crystal	symmetry	functional	result
tetragonal ordered In0.5Ga0.25Al0.25Sb	I-42m, No. 121	DFT-LDA	conventional cell volume 492.9 Å³; number of atoms in the cell 16
MoPt3P5	P-3	r2SCAN+rVV10	conventional cell volume 579.6 Å³; number of atoms in the cell 36
monoclinic BaRb2S4Th	P2/m, No. 10	PET-OMat-S+D3(BJ) (machine-learned potential)	cell volume 252.3 Å³; number of atoms in the cell 8; volume per atom 31.53 Å³
Mn2Zr Laves phase	-	PET-OMat-S (machine-learned potential)	unit cell volume (Z = 4) 172.3 Å³